Compound	Space group	Case	Functional	Result
cubic CoGaMnTa	F-43m, no. 216	Ru_{Co}, 1 in 8	r2SCAN	ΔE_sub -0.26 eV
rhombohedral Cl6Na2Zr	R-3, no. 148	free-standing 2D crystal, 3 layers	r²SCAN+D3(BJ)	average nearest-neighbor distance ⟨dNN⟩ 2.545 Å; thickness between the outermost atoms 14.28 Å; average spacing between adjacent layers 5.723 Å
tetragonal La2PS	P4/mmm, no. 123	-	r²SCAN+rVV10	La-5d N(EF) per eV per La atom 0.50; La-4f N(EF) per eV per La atom 0.094; P-3p N(EF) per eV per P atom 0.082; S-3p N(EF) per eV per S atom 0.043
monoclinic Se2Te	C2, no. 5	-	r²SCAN+rVV10	max. phonon frequency 212 cm^-1; phonon band center 115 cm^-1; equivalent Debye temperature for the first phonon frequency moment 221 K; width of the largest phonon bandgap 27 cm^-1; vibrational energy at 0 K 21.4 meV atom⁻¹; specific heat capacity at constant volume cV (T = 298 K) 0.254 J/g·K
orthorhombic BaCuS3Y	Cmcm, no. 63	hole transport	HSE06 with spin–orbit coupling	thermopower at 300 K for a doping level of 1e+18 cm⁻³ 512 uV/K; thermopower at 300 K for a doping level of 1e+19 cm⁻³ 320 uV/K; thermopower at 300 K for a doping level of 1e+20 cm⁻³ 162 uV/K; thermopower at 300 K for a doping level of 1e+21 cm⁻³ 60 uV/K
SrPt2Al	R-3m	-	r2SCAN	imaginary part of the interband dielectric function at 0.5 eV 65; imaginary part of the interband dielectric function at 0.75 eV 43; imaginary part of the interband dielectric function at 1 eV 40; imaginary part of the interband dielectric function at 1.25 eV 31; imaginary part of the interband dielectric function at 1.5 eV 20; imaginary part of the interband dielectric function at 2 eV 12
CsLuW2O8	P2/c	-	HSE06	calculated Eg 4.95 eV
trigonal Ca2Ga6Mg	P-3m1, no. 164	-	r2SCAN	real part of the dielectric constant at a wavelength of 633 nm -8.9; imaginary part of the dielectric constant at a wavelength of 633 nm 20
Al2TiBr8	C2/c	-	r²SCAN+U+rVV10	total magnetic moment per atom 0.00 Bohr magnetons per atom
hexagonal Ir4LaZn	P-6m2, no. 187	-	r2SCAN	Vzz(La) 5.69 ×10²¹ V/m²; asymmetry parameter of the electric field gradient at La 0.00; La quadrupolar coupling constant CQ (absolute value) 28.4 MHz; La NQR frequency ν_NQR (highest line) 6.08 MHz; Vzz(Zn) -10.3 ×10²¹ V/m²; asymmetry parameter of the electric field gradient at Zn 0.00
tetragonal FN2Ti2	I4/mmm, no. 139	-	r2SCAN	distance between the nearest titanium and fluorine atoms 1.98 Å; distance between the nearest titanium and nitrogen atoms 2.07 Å
tetragonal MoSb2V5	P-4m2, no. 115	-	r2SCAN	density of states at the Fermi level with spin-orbit coupling 0.49 per eV per atom